TiMo3As8 (Pm) by PBEsol => conventional cell volume (Z = 1) 196.3 Å³, volume per atom 16.36 Å³
B2 LuCd by PET-MAD-S 1.6 (machine-learned potential) => conventional cell volume (2 atoms) 48.20 Å³
NbW2S4Se2 (P-3m1) by r2SCAN+rVV10 => conventional cell volume (9 atoms) 174.4 Å³
Ba2MgPt2In3 (Cm) by r2SCAN => conventional cell volume (16 atoms) 428.3 Å³
RbMg4AsP2 (P4/mmm) by r2SCAN+rVV10 => conventional cell volume 197.3 Å³, number of formula units Z 1
CrRh4CoAl2 (P4/mmm) by LDA => conventional cell volume (Z = 1) 101.6 Å³
MgBe2P2 (P-3m1) by SevenNet-0+D3(BJ) (machine-learned potential) => conventional cell volume (5 atoms) 68.48 Å³
bcc Ag by MACE-MPA-0 (machine-learned potential) => conventional cell volume 36.52 Å³, number of atoms in the cell 2, volume per atom 18.26 Å³
CuScSe2 (P3m1) by r2SCAN => conventional cell volume 83.64 Å³, number of formula units Z 1, volume per atom 20.91 Å³
InGaNAs (P3m1) by PBEsol => conventional cell volume 75.41 Å³, number of atoms in the cell 4
Ge (C2/m) by HSE06 => conventional cell volume 382.7 Å³, number of atoms in the cell 16
Y2Se3 (P-3m1) by r2SCAN+rVV10 => conventional cell volume 142.6 Å³, number of atoms in the cell 5, volume per atom 28.52 Å³
Li2PdSb (F-43m) by PBEsol => conventional cell volume (Z = 4) 249.4 Å³
Ir2Cu3 (P-3m1) by r2SCAN => conventional cell volume (Z = 2) 128.8 Å³
In3BP3As (Amm2) by r2SCAN => conventional cell volume 360.5 Å³, number of formula units Z 2, volume per atom 22.53 Å³
In2GaAlSb2As2 (Pmm2) by PET-OMat-S (machine-learned potential) => conventional cell volume 238.2 Å³, number of atoms in the cell 8
Cd4MgTe5 (R3m) by PBEsol => conventional cell volume (hexagonal axes) 1022 Å³, number of formula units Z 3, volume per atom 34.06 Å³
AlC (P63/mmc) by PBE => conventional cell volume (4 atoms) 46.28 Å³
SbSe2 (C2/m) by r2SCAN+rVV10 => conventional cell volume (12 atoms) 340.4 Å³
GeSb2Se4 (I-4m2) by PET-OMat-S (machine-learned potential) => conventional cell volume (Z = 2) 375.2 Å³
CdMnTe2 (P4/mmm) by SevenNet-l3i5 (machine-learned potential) (remark: not the ground state) => conventional cell volume 107.7 Å³, number of atoms in the cell 4
sphalerite (ZnS) by AM05 => conventional cell volume (8 atoms) 155.0 Å³
CsCuAs (P-1) by PET-OMat-S (machine-learned potential) => conventional cell volume (6 atoms) 190.5 Å³
Cd4ZnS3Te2 (I4mm) by LDA => conventional cell volume 435.5 Å³, number of atoms in the cell 20, volume per atom 21.78 Å³